Computed values

compound	space group	functional	result
tetragonal Y-Pd-Ga-Sn compound Y2Pd3GaSn4	No. 115	DFT (r2SCAN)	Y-4d N(EF) per eV per Y atom 0.35; Pd-4d N(EF) per eV per Pd atom 0.13; Ga-4s N(EF) per eV per Ga atom 0.019; Ga-4p N(EF) per eV per Ga atom 0.11; Sn-5s N(EF) per eV per Sn atom 0.022; Sn-5p N(EF) per eV per Sn atom 0.21
monoclinic La-Cu-Ga compound La8CuGa2	No. 12	DFT (r2SCAN)	La-5d N(EF) per eV per La atom 0.86; La-4f N(EF) per eV per La atom 0.11; Cu-3d N(EF) per eV per Cu atom 0.11; Ga-4s N(EF) per eV per Ga atom 0.029; Ga-4p N(EF) per eV per Ga atom 0.31
monoclinic Y-Zr compound Y2Zr	No. 12	DFT (r2SCAN)	Y-4d N(EF) per eV per Y atom 0.69; Zr-4d N(EF) per eV per Zr atom 0.87
monoclinic Ta-Rh compound Ta3Rh7	No. 12	DFT (r2SCAN)	Ta-5d N(EF) per eV per Ta atom 0.39; Rh-4d N(EF) per eV per Rh atom 0.68
Ba2ZnSi2	C2/m	DFT (r2SCAN)	Ba-5d N(EF) per eV per Ba atom 0.81; Zn-3d N(EF) per eV per Zn atom 0.008; Si-3p N(EF) per eV per Si atom 0.26
Ta4WC5	R-3m	DFT (r2SCAN)	Ta-5d N(EF) per eV per Ta atom 0.48; W-5d N(EF) per eV per W atom 0.68; C-2p N(EF) per eV per C atom 0.15
tetragonal holmium gold silicide (HoAu2Si2)	No. 139	DFT (r2SCAN)	Ho-5d N(EF) per eV per Ho atom 0.37; Au-5d N(EF) per eV per Au atom 0.073; Si-3p N(EF) per eV per Si atom 0.21
LaY2Mg3Pt3	Amm2	DFT (r2SCAN)	La-5d N(EF) per eV per La atom 1.26; La-4f N(EF) per eV per La atom 0.14; Y-4d N(EF) per eV per Y atom 1.13; Pt-5d N(EF) per eV per Pt atom 0.15
Y4CuSe3	I4/mmm	DFT (r2SCAN)	Y-4d N(EF) per eV per Y atom 1.03; Cu-3d N(EF) per eV per Cu atom 0.094; Se-4p N(EF) per eV per Se atom 0.10
tetragonal Y-Cu-Zn-Ga compound YCuZnGa2	No. 119	DFT (r2SCAN)	Y-4d N(EF) per eV per Y atom 0.65; Cu-3d N(EF) per eV per Cu atom 0.10; Zn-3d N(EF) per eV per Zn atom 0.013; Ga-4s N(EF) per eV per Ga atom 0.036; Ga-4p N(EF) per eV per Ga atom 0.29
hexagonal nickel tin germanide (Ni6SnGe)	No. 187	DFT (r2SCAN)	Ni-3d N(EF) per eV per Ni atom 0.56; Sn-5s N(EF) per eV per Sn atom 0.048; Sn-5p N(EF) per eV per Sn atom 0.19; Ge-4s N(EF) per eV per Ge atom 0.043; Ge-4p N(EF) per eV per Ge atom 0.25
orthorhombic Mg-Pd-Zn compound MgPd6Zn5	No. 65	DFT (r2SCAN)	Pd-4d N(EF) per eV per Pd atom 0.099; Zn-3d N(EF) per eV per Zn atom 0.006
NdCu4Au	F-43m	DFT (r2SCAN)	Nd-5d N(EF) per eV per Nd atom 0.71; Cu-3d N(EF) per eV per Cu atom 0.13; Au-5d N(EF) per eV per Au atom 0.037
tetragonal Fe-Rh compound FeRh2	No. 141	DFT (r2SCAN)	Fe-3d N(EF) per eV per Fe atom 0.49; Rh-4d N(EF) per eV per Rh atom 0.88
Ni8Ge2B3	Pmmn	DFT (r2SCAN)	Ni-3d N(EF) per eV per Ni atom 0.27; Ge-4s N(EF) per eV per Ge atom 0.040; Ge-4p N(EF) per eV per Ge atom 0.15; B-2p N(EF) per eV per B atom 0.13
orthorhombic Co-Ni-Ru compound CoNi14Ru	No. 38	DFT (r2SCAN)	Co-3d N(EF) per eV per Co atom 0.92; Ni-3d N(EF) per eV per Ni atom 1.01; Ru-4d N(EF) per eV per Ru atom 0.71